DFT results

Calculations on MnTiF6 (space group Fm-3m) (+2% uniaxial strain along [111], other dimensions held) with DFT (PBEsol) yield a lowest Γ-point phonon frequency excluding acoustic modes (imaginary reported as negative) of 34.74 cm⁻¹. With r2SCAN meta-GGA, we obtain for CdMg3S2Te2 (space group Pm) (-0.75% biaxial strain in the (001) plane) a lowest Γ-point phonon frequency excluding acoustic modes (imaginary reported as negative) of 43.24 cm⁻¹, a direction-averaged optical dielectric constant of 4.907 and a directionally averaged long-wavelength refractive index of 2.215. Calculations on CaMgO₂ (space group P3₁21) with SevenNet-0 (machine-learned potential) yield a lowest Γ-point phonon frequency excluding acoustic modes (imaginary reported as negative) of 44.53 cm⁻¹. Calculations on SrTiN₂ (space group P4/nmm) with PET-OMat-S (machine-learned potential) yield a lowest Γ-point phonon frequency excluding acoustic modes (imaginary reported as negative) of 109.5 cm⁻¹, a directionally averaged lattice thermal conductivity κL at room temperature of 7.740 W m⁻¹ K⁻¹, a phonon thermal conductivity κph in the plane normal to c at room temperature of 8.393 W m⁻¹ K⁻¹, a κL,c(300 K) of 6.435 W m⁻¹ K⁻¹ and a mean κ_lat of the monoisotopic crystal at room temperature of 7.783 W m⁻¹ K⁻¹. With PET-OMAD-S (machine-learned potential), we obtain for In₃AlAs₄ (space group P3m1) (-0.75% biaxial strain in the (0001) plane) a lowest Γ-point phonon frequency excluding acoustic modes (imaginary reported as negative) of 34.88 cm⁻¹. With PET-MAD-S 1.6 (machine-learned potential), we obtain for Cs₂HgGeCl₆ (space group Fm3̄m) a lowest Γ-point phonon frequency excluding acoustic modes (imaginary reported as negative) of 36.73 cm⁻¹. With PET-OMAD-S (machine-learned potential), we obtain for MoSi (space group P4/nmm) a lowest Γ-point phonon frequency excluding acoustic modes (imaginary reported as negative) of 207.1 cm⁻¹. With DFT (PBEsol), we obtain for Ba₃SrC₈ (space group C2) (+3.6% shear strain between [100] and [010]) a lowest Γ-point phonon frequency excluding acoustic modes (imaginary reported as negative) of 45.93 cm⁻¹. With r2SCAN meta-GGA, we obtain for Na2SrSnBr6 (space group R3) a lowest Γ-point phonon frequency excluding acoustic modes (imaginary reported as negative) of 45.61 cm⁻¹. With r2SCAN meta-GGA, we obtain for In₂Ga₂AsSbP₂ (space group Pm) a lowest Γ-point phonon frequency excluding acoustic modes (imaginary reported as negative) of 48.37 cm⁻¹. With MACE-MPA-0 (machine-learned potential), we obtain for D03-ordered Fe₃Al a lowest Γ-point phonon frequency excluding acoustic modes (imaginary reported as negative) of 192.8 cm⁻¹. With PET-OMat-S (machine-learned potential), we obtain for Mg₆AuAg (space group I4/mmm) a lowest Γ-point phonon frequency excluding acoustic modes (imaginary reported as negative) of 45.59 cm⁻¹. Calculations on RbMg3ZnPAs2 (space group Pmm2) with DFT (PBEsol) yield a lowest Γ-point phonon frequency excluding acoustic modes (imaginary reported as negative) of 21.82 cm⁻¹. With HSE06 hybrid DFT, we obtain for Fr6Te2SeS (space group P3) a lowest Γ-point phonon frequency excluding acoustic modes (imaginary reported as negative) of 30.84 cm⁻¹. Calculations on ClF (space group P2₁/c) (at 4.5 GPa) with DFT-LDA yield a lowest Γ-point phonon frequency excluding acoustic modes (imaginary reported as negative) of 80.24 cm⁻¹. Calculations on HfSc₃Ga₄Sb₄ (space group I4mm) (on the lattice of HfTi3Ga4Sb4) with DFT (PBEsol) yield a lowest Γ-point phonon frequency excluding acoustic modes (imaginary reported as negative) of 63.30 cm⁻¹. Calculations on CaMg₂Ga₄ (space group I4/mmm) with PET-MAD-S 1.6 (machine-learned potential) yield a lowest Γ-point phonon frequency excluding acoustic modes (imaginary reported as negative) of -52.66 cm⁻¹. With HISS, we obtain for InGaB₂P₄ (space group Amm2) a lowest Γ-point phonon frequency excluding acoustic modes (imaginary reported as negative) of 77.11 cm⁻¹. Calculations on GeS₂ (space group I4̄2d) with AM05 yield a lowest Γ-point phonon frequency excluding acoustic modes (imaginary reported as negative) of 86.93 cm⁻¹. Calculations on RuNiCu₂Al₄ (space group Pmmm) with SevenNet-l3i5 (machine-learned potential) yield a lowest Γ-point phonon frequency excluding acoustic modes (imaginary reported as negative) of 73.57 cm⁻¹. With DFT-LDA, we obtain for Sn2CuIn (space group P4/mmm) a lowest Γ-point phonon frequency excluding acoustic modes (imaginary reported as negative) of -54.59 cm⁻¹. With r2SCAN meta-GGA, we obtain for Sc2AlN3 (space group I4/mmm) (remark: doubtful: two programs disagree under PBEsol) a lowest Γ-point phonon frequency excluding acoustic modes (imaginary reported as negative) of -28.37 cm⁻¹. With HSE06 hybrid DFT, we obtain for BaZrSb₂O₈ (space group P3̄m1) (on the lattice of BaZrP2O8) a lowest Γ-point phonon frequency excluding acoustic modes (imaginary reported as negative) of -210.6 cm⁻¹. With SevenNet-l3i5+D3(BJ) (machine-learned potential), we obtain for KNa₂As (space group Fm3̄m) a lowest Γ-point phonon frequency excluding acoustic modes (imaginary reported as negative) of 106.1 cm⁻¹. Calculations on AgCuGa₂O₄ (space group P6̄m2) (at 3 GPa) with HSE06 hybrid DFT yield a lowest Γ-point phonon frequency excluding acoustic modes (imaginary reported as negative) of 40.28 cm⁻¹. Calculations on Fe₃Cu₄Ga (space group P4/mmm) (on the lattice of Fe3Co4Ga) with SevenNet-0 (machine-learned potential) yield a lowest Γ-point phonon frequency excluding acoustic modes (imaginary reported as negative) of -131.5 cm⁻¹. Calculations on BaLa₂ZnSe₅ (space group I4/mcm) with PET-MAD-S 1.6 (machine-learned potential) yield a lowest Γ-point phonon frequency excluding acoustic modes (imaginary reported as negative) of 44.58 cm⁻¹. With DFT-LDA, we obtain for GeF₄ (space group I4̄3m) (at 1 GPa) a lowest Γ-point phonon frequency excluding acoustic modes (imaginary reported as negative) of 152.8 cm⁻¹. With MACE-MPA-0 (machine-learned potential), we obtain for Au5Al (space group Cmmm) a lowest Γ-point phonon frequency excluding acoustic modes (imaginary reported as negative) of 41.94 cm⁻¹. Calculations on MnRh₂ (space group C2/m) with SevenNet-0 (machine-learned potential) (remark: not the ground state) yield a lowest Γ-point phonon frequency excluding acoustic modes (imaginary reported as negative) of 94.90 cm⁻¹. With rVV10, we obtain for Ga₂Se₂S (space group Cm) (-1.5% biaxial strain in the (100) plane) a lowest Γ-point phonon frequency excluding acoustic modes (imaginary reported as negative) of 26.06 cm⁻¹. Calculations on K₂MgGeTe₄ (space group I4̄2m) with vdW-DF2 yield a lowest Γ-point phonon frequency excluding acoustic modes (imaginary reported as negative) of 52.55 cm⁻¹.